| formula | symmetry | system | theory | remark | result |
|---|---|---|---|---|---|
| wolframite-type ScTaO4 | P2/c | Mg on Sc's site | r2SCAN with HSE06 band edges | further charges may be stable | PL band width W(300 K) for electron capture by the 0 state 0.72 eV |
| Ba2Ir2Ga5 | P4/mmm | - | DFT (r2SCAN) | - | 5p orbital population per Ba atom (occupied states) 5.9; band center ε_5p − E_F of occupied Ba states -14.39 eV; 5d orbital population per Ir atom (occupied states) 8.0; band center ε_5d − E_F of occupied Ir states -3.51 eV; 4s orbital population per Ga atom (occupied states) 1.4; band center ε_4s − E_F of occupied Ga states -6.68 eV |
| SrSF | Cmce | - | DFT (r2SCAN) | - | effective mass of electrons 0.72 mₑ |
| As2SeS2 | P21/c | point defect Sn_As, 4e (0.29, 0.67, 0.98) | hybrid DFT (HSE06) | - | (+/0) defect level above the top of the valence band 0.24 eV; (+/0) defect level below the bottom of the conduction band 1.55 eV; (0/-) defect level above the top of the valence band 0.75 eV; (0/-) defect level below the bottom of the conduction band 1.04 eV |
| CsCl-type VRu | - | - | DFT (r2SCAN) | - | mean density of states in a window of roughly ±0.4 eV centred on E_F 1.562 states/eV per atom |
| ScSiTe3 | P-31m | - | r2SCAN+rVV10 | - | highest lattice vibrational frequency 518 1/cm; DOS-weighted average phonon frequency ω_av 165 1/cm; θ_D (from mean phonon frequency) 316 K; maximum phonon gap width Δω_max 142 1/cm; ZPE 30.7 meV/atom; specific heat at constant volume at 298 K 0.254 J g⁻¹ K⁻¹ |
| Ca7Nb8VF48 | P-1 | - | DFT (r2SCAN) | the magnetic order is undecided | largest local moment 2.14 μ_B; spontaneous magnetization 0.12 T; ferromagnetic stabilization energy relative to the lowest competing magnetic order 0.0 meV per magnetic atom |
| Y6BTe5 | C2/m | - | r2SCAN+rVV10 | - | resistivity–mean free path product along the worst axis 25.4 ×10⁻¹⁶ Ω m² |
| Zr3Pt4Sb4 | I-42m | - | DFT (r2SCAN) | - | electron mass m* in the basal (ab) plane 0.59 mₑ; electron effective mass m_e* along the c direction 0.92 mₑ |
| La5GeTe4 | I4/m | - | r2SCAN+rVV10 | - | C16 22.9 GPa |
| ZrCuGa2 | Cmcm | - | DFT (r2SCAN) | - | C11 221 GPa; C12 71.4 GPa; C13 116 GPa; C22 205 GPa; C23 56.1 GPa; C33 223 GPa |
| NaBa3TaO6 | R-3c | - | DFT (r2SCAN) | - | r.m.s. amplitude of thermal vibration of O along the c-axis at T = 298 K 0.089 Å; root mean square atomic displacement (O, ⊥ c, 298 K) 0.098 Å |